VTaO4 (Cmmm) was studied in PET-OMat-S (machine-learned potential), where its conventional cell volume (Z = 2) equals 138.4 Å³.